First-principles data

monoclinic RuSb₄ (P2₁/c, #14) was studied in r2SCAN+rVV10, where its volume of the unit cell (Z = 2) equals 251.1 Å³. Within PBE, monoclinic MnCdTe₂ (Cm, #8) is found to have a volume of the unit cell of 271.3 Å³ and a number of atoms in the cell of 8. hexagonal TiHfAsB (P6₃mc, #186) was studied in r2SCAN, where its volume of the unit cell equals 124.3 Å³ and its number of formula units Z equals 2. triclinic Ca₂K₂I₅Br (P1, #1) was studied in PET-OMat-S (machine-learned potential), where its volume of the unit cell equals 452.2 Å³ and its number of formula units Z equals 1. Within PBEsol, rhombohedral SbN₃ (R3, #146) is found to have a volume of the unit cell (hexagonal axes, Z = 3) of 151.9 Å³ and a volume per atom of 12.66 Å³. Ge (I4/mmm) was studied in r2SCAN, where its volume of the unit cell equals 193.4 Å³ and its number of atoms in the cell equals 8. hexagonal NiAgO₂ (P6₃/mmc, #194) was studied in PBE, where its volume of the unit cell equals 93.51 Å³ and its number of formula units Z equals 2. orthorhombic PtRu₂ (Immm, #71) was studied in PBE, where its volume of the unit cell (Z = 2) equals 86.11 Å³. orthorhombic Ni₂CoGe₂ (Pnma, #62) was studied in r2SCAN, where its volume of the unit cell equals 249.8 Å³, its number of formula units Z equals 4 and its volume per atom equals 12.49 Å³. hexagonal Mg₂HgS₃ (P6₃mc, #186) was studied in RPBE, where its volume of the unit cell equals 303.2 Å³, its number of atoms in the cell equals 12 and its volume per atom equals 25.26 Å³. Within GFN1-xTB (tight binding), Nb5Se2S2 (C2/m) is found to have a volume of the unit cell of 316.8 Å³ and a number of atoms in the cell of 18. rhombohedral Na₂BrI (R3̄m, #166) was studied in r2SCAN, where its volume of the unit cell (hexagonal axes) equals 356.6 Å³, its number of formula units Z equals 3 and its volume per atom equals 29.71 Å³. In4GaAs5 (I-4) was studied in r2SCAN, where its volume of the unit cell equals 544.9 Å³ and its number of formula units Z equals 2. beta-Si₃N₄ (P6₃/m, #176) was studied in HSE06, where its volume of the unit cell equals 144.9 Å³, its number of formula units Z equals 2 and its volume per atom equals 10.35 Å³. tetragonal MnSi₂ (P4/mmm, #123) was studied in r2SCAN, where its volume of the unit cell equals 38.40 Å³ and its number of formula units Z equals 1. monoclinic CoY₂Si₂ (C2/m, #12) was studied in r2SCAN, where its volume of the unit cell (Z = 4) equals 377.8 Å³. monoclinic In₂Mo₆Ta₂Zr₄Mg₄C₉ (C2/m, #12) was studied in r2SCAN, where its volume of the unit cell equals 776.5 Å³ and its number of atoms in the cell equals 54. cubic Ti₄LiTlO₈ (F4̄3m, #216) was studied in PBE, where its volume of the unit cell equals 692.3 Å³ and its number of formula units Z equals 4. orthorhombic NiYb₂BaO₅ (Immm, #71) was studied in r2SCAN (remark: doubtful), where its volume of the unit cell equals 236.9 Å³, its number of formula units Z equals 2 and its volume per atom equals 13.16 Å³. tetragonal HfZrBa₂O₆ (P4/mmm, #123) was studied in SevenNet-0+D3(BJ) (machine-learned potential), where its volume of the unit cell equals 148.8 Å³ and its number of atoms in the cell equals 10. Within r2SCAN+rVV10, trigonal SrK₂O₂ (P3̄m1, #164) is found to have a volume of the unit cell (Z = 1) of 97.30 Å³ and a volume per atom of 19.46 Å³. KSn2Te3 (P-3m1) was studied in r2SCAN, where its volume of the unit cell equals 205.1 Å³ and its number of formula units Z equals 1. Within r2SCAN, Th3Ge2 (P4/mbm) is found to have a volume of the unit cell of 266.2 Å³, a number of atoms in the cell of 10 and a volume per atom of 26.62 Å³. Within r2SCAN, LiBeBN2 (Pmm2) is found to have a volume of the unit cell of 48.80 Å³ and a number of atoms in the cell of 5.